DFT results

Within r2SCAN, AgPt (space group R-3m) (P = 2.5 GPa) is found to have a DOS near EF (about ±0.2 eV) of 0.606 states/eV per atom and an average band velocity magnitude at EF of 5.936 10⁵ m/s. The (301) surface plane of GeV8W (space group P2/m) was studied in r2SCAN, where its specific surface energy equals 2.70 J m⁻². Within HSE06+D3(BJ), HfSe6Sn2 (space group R-3) (P = 2 GPa) (remark: without LO-TO splitting) is found to have a maximum zone-center phonon frequency (no LO-TO splitting) of 256 cm^-1. Within r2SCAN, Au2InLaSn (space group P4/nmm) is found to have a partial DOS of La 5d states at EF per eV and La atom of 0.65, a partial DOS of La 4f states at EF per eV and La atom of 0.11, a partial DOS of Au 5d states at EF per eV and Au atom of 0.075, a partial DOS of In 5s states at EF per eV and In atom of 0.037, a partial DOS of In 5p states at EF per eV and In atom of 0.30 and a partial DOS of Sn 5s states at EF per eV and Sn atom of 0.025. Al8IrZr2 (space group P4/mmm) was studied in r2SCAN, where its unscreened intraband plasma energy equals 4.94 eV, its smallest eigenvalue of the unscreened plasma frequency tensor equals 3.57 eV, its lowest plasmon energy ħω_pl equals 16.84 eV, its solar absorptance αs (opaque) equals 42 %, its luminous transmittance T_lum for a 10 nm thin film equals 27 % and its hyperbolic bandwidth equals 0.00 eV. Ca2Sb2Zn (space group Ibam) (evaluated at temperature T = 600 K) was studied in r²SCAN+rVV10, where its κL ∥ a (within one 100 nm grain) equals 0.76 W/m·K, its b-axis κph within one 100 nm crystallite equals 0.66 W/m·K and its lattice thermal conductivity along the c axis within a single 100 nm grain equals 0.91 W/m·K. Br7Ce2Rb (space group Cmmm) was studied in HSE06, where its calculated smallest valence-to-conduction band separation at the same k-point equals 4.40 eV. CdCePd6 (space group P4/mmm) was studied in r2SCAN, where its partial DOS of Ce 5d states at EF per eV and Ce atom equals 0.27, its partial DOS of Ce 4f states at EF per eV and Ce atom equals 0.47, its partial DOS of Pd 4d states at EF per eV and Pd atom equals 0.076 and its partial DOS of Cd 4d states at EF per eV and Cd atom equals 0.012. Ca(SCN)2·4H2O (space group P3_221) was studied in r²SCAN+rVV10, where its modulus of elasticity in shear equals 9.9 GPa, its tensile modulus equals 26.2 GPa, its lateral contraction ratio ν equals 0.32, its ρ equals 1.71 g cm⁻³, its bulk modulus B equals 24.3 GPa and its A^U equals 0.63. Within r2SCAN, InMg2Sn2 (space group P4/mbm) is found to have a resistivity × MFP, worst axis of 21.7 ×10⁻¹⁶ Ω m². Within r²SCAN+rVV10, Rb3S2TaTe2 (space group Fmm2) is found to have an E_above_hull of 26 meV atom⁻¹, a cohesion energy of 3.96 eV per atom, a ρ of 4.18 g cm⁻³ and an energy of formation including the spin-orbit interaction of -1.210 eV per atom. Within r²SCAN with HSE06 band edges, N on O's site in Pb2(BO3)Br (space group P321) is found to have a (+/0) level relative to the valence band maximum of 0.48 eV, a (+/0) level's depth below the conduction band minimum of 3.81 eV, a (0/-) level relative to the valence band maximum of 1.55 eV and a (0/-) level's depth below the conduction band minimum of 2.74 eV. 1L-GaTe/1L-W0.25Mo0.75S2 was studied in r²SCAN+rVV10, where its adhesion energy equals 14.53 meV/Å^2, its vdW gap width equals 3.636 angstrom and its interface dipole (ID) equals -0.071 eV. NbVW (space group I4mm) (using the VCrW cell parameters) was studied in HSE06 (remark: without LO-TO splitting), where its maximum zone-center phonon frequency (no LO-TO splitting) equals 335 cm^-1. As4CoLa2Rh3 (space group P-4m2) was studied in r2SCAN, where its calculated bandgap equals 0.00 eV. Within r²SCAN shifted to the HSE06 gap, In2WO6 (space group P2/c) is found to have a n∞ of 2.15, an electronic dielectric constant of 4.60, a refractive index at 589 nm of 2.21, a birefringence in the long-wavelength limit of 0.093, a birefringence at 589 nm of 0.109 and an Abbe number of 24. Co2GeSi (space group Cm) ([001] axis strained uniaxially by -1.6%) was studied in r2SCAN, where its maximum first-shell bond length around silicon equals 2.843 angstrom and its mean lateral strain ε_lat equals 0.504 %. S5Sc4Se (space group C2/m) was studied in r2SCAN, where its K0 equals 57 GPa. Within r2SCAN, a dilute oxygen-for-boron substitution in B2La3Ni13 (space group P6/mmm) is found to have an enthalpy of dissolution per solute atom at saturation of 4.24 eV and a volume change of -0.2 Å³ per solute atom. the AlN (000-1)/ScB2 interface was studied in r²SCAN with HSE06 band edges (remark: this method failed its lab check), where its n-type Schottky barrier height equals 0.67 eV and its p-type Schottky barrier height equals 4.94 eV. BaNiO6Te (space group P312) was studied in r²SCAN and r²SCAN+U, where its refractive index n⊥ for polarisation normal to c equals 2.313 and its n (E ∥ c) equals 1.861. As4Hf3Pd4 (space group Pm) was studied in r2SCAN, where its stiffness matrix element C44 equals 54.1 GPa, its stiffness matrix element C55 equals 50.9 GPa, its stiffness matrix element C66 equals 71.7 GPa, its stiffness matrix element C15 equals 2.2 GPa, its stiffness matrix element C25 equals 1.5 GPa and its stiffness matrix element C35 equals 6.1 GPa. Fe5SiO8 (space group P21/c) was studied in r²SCAN+U, where its calculated bandgap equals 1.25 eV. Ti2VGa (space group P4/mmm) was studied in PBEsol+DMFT at 600 K with a fixed double counting, paramagnetic, where its paramagnetic DMFT band gap equals 0.0 eV, its DMFT mass renormalization equals 1.67, its DMFT-calculated electronic heat capacity coefficient per f.u. equals 38.4 mJ/(mol K²), its largest single-axis instantaneous local moment from dynamical mean-field theory equals 2.09 Bohr magnetons and its maximum single-axis long-lived local moment of the paramagnetic phase from DMFT equals 1.02 Bohr magnetons.